Calculated properties

YMgIr₂Ga₂ [P-3m1, No. 164] by DFT-r2SCAN => interband imaginary permittivity ε″ at 0.5 eV 50, interband imaginary permittivity ε″ at 0.75 eV 42, interband imaginary permittivity ε″ at 1 eV 23, interband imaginary permittivity ε″ at 1.25 eV 26, interband imaginary permittivity ε″ at 1.5 eV 29, interband imaginary permittivity ε″ at 2 eV 19
TiIrHgAl [F-43m] by PET-MAD-S 1.6 (machine-learned potential) => lowest zone-centre optic mode frequency (negative when imaginary) 66.80 cm-1